Within r2SCAN meta-GGA, the Y-In compound YIn5 [Cmmm] is found to have a ρλ product along the least favorable axis of 16.1 ×10⁻¹⁶ Ω m².

BAs (111)B (F-43m) deposited on InSiTe3 (0001) (P-31m) was studied in r2SCAN+rVV10 with HSE06 band edges, where its E_c(BAs) - E_c(InSiTe3) equals 1.06 eV.

A neutral Ba vacancy in Ba2HfO4 [I4/mmm] (Ba-rich) was studied in r2SCAN meta-GGA, where its ΔE_f without atomic relaxation equals 9.91 eV.

Within r2SCAN meta-GGA, ordered ScTiGe0.5Si0.5 [P4mm] is found to have a magnitude of the Ge quadrupole coupling constant of 0.658 MHz, a Ge NQR frequency ν_NQR (highest line) of 0.110 MHz, a principal EFG component V_zz at the Si site of -0.33 ×10²¹ V/m² and an asymmetry parameter η of the Si EFG tensor of 0.00.

Within HSE06 hybrid DFT, the magnesium iron gallium oxide MgFeGa4O8 [Cm] is found to have a magnitude of the largest Fe magnetic moment within atomic spheres of 3.44 μ_B.

Within r2SCAN meta-GGA, the Ru-Pt-Al compound Ru3PtAl4 [R-3m] is found to have an unscreened plasma energy of the conduction electrons of 5.82 eV, a lowest principal unscreened plasma frequency of 5.29 eV, a first (lowest) plasmon energy of 19.63 eV, a solar absorptance of an opaque sample of 44 %, a visible light transmittance of a 10 nm film of 37 % and a width of the hyperbolic region of 0.00 eV.

Within r2SCAN+rVV10, single-layer PdS2 in contact with Re (0001) (remark: the sheet didn't stay whole) is found to have an unrelaxed work of separation W_sep of 3.503 J m⁻², a vertical separation d_z at the interface of 2.064 Å, a contact work function of 4.985 eV and an E_vac(with sheet) − E_vac(without sheet) of 0.523 eV.

Within r2SCAN meta-GGA, YPd2AlGa2 [P-3m1] is found to have a phonon-limited in-plane resistivity ρ_ab at room temperature of 24.78 μΩ-cm, a c-axis electron-phonon resistivity at room temperature of 42.90 μΩ-cm, an EPC constant λ of 0.774 and an electron mean free path λ (300 K) of 4.209 nm.

the La-Hf-Zn compound LaHf2Zn [P4/mmm] was studied in DFT (PBEsol), where its lowest optical phonon frequency at Γ (imaginary shown as negative) equals 70.73 1/cm, its phonon-limited in-plane resistivity ρ_ab at room temperature equals 31.11 μΩ-cm, its c-axis electron-phonon resistivity at room temperature equals 56.71 μΩ-cm, its EPC constant λ equals 0.411 and its electron mean free path λ (300 K) equals 5.163 nm.

Within PET-OMat-S (machine-learned potential), a Nb_Ti center (14-fold site) in Ti-Sn compound Ti2Sn [P63/mmc] (substituted fraction x = 1/24) is found to have a substitutional energy of 0.1 eV.

rhombohedral antimony tritelluride (under uniaxial strain of -1.6% in the [1-100] direction) was studied in MACE-MPA-0+D3(BJ) (machine-learned potential), where its lowest optical phonon frequency at Γ (imaginary shown as negative) equals 55.25 1/cm.

the barium zinc niobium oxide Ba2ZnNbO6 [Fm-3m] was studied in r2SCAN meta-GGA, where its bulk modulus equals 126 GPa.

Hf2Zr2N3 [R3m] (-0.8% uniaxial strain along [0001]) was studied in r2SCAN meta-GGA, where its ⟨ε_⊥⟩ equals 0.203 %.

CuAu-ordered InAlAs2 [P-4m2] (at 600 K) was studied in r2SCAN+rVV10, where its upper cut-off frequency enclosing 50% of the integrated spectral thermal conductivity κ(ω) equals 48 1/cm and its upper cut-off frequency enclosing 90% of the integrated spectral thermal conductivity κ(ω) equals 108 1/cm.

the Ti-Mo-Al compound Ti2MoAl [P4/mmm] was studied in r2SCAN meta-GGA, where its DOS within ~0.2 eV of E_F equals 0.617 states/eV per atom and its mean magnitude of the group velocity on the Fermi surface equals 3.804 10⁵ m/s.

the Fe-Rh-Zn compound Fe3Rh12Zn [P4/mmm] was studied in r2SCAN meta-GGA, where its mean atoms-in-molecules (AIM) basin volume for Fe equals 9.8 Å^3, its mean atoms-in-molecules (AIM) basin volume for Rh equals 14.7 Å^3 and its mean atoms-in-molecules (AIM) basin volume for Zn equals 10.3 Å^3.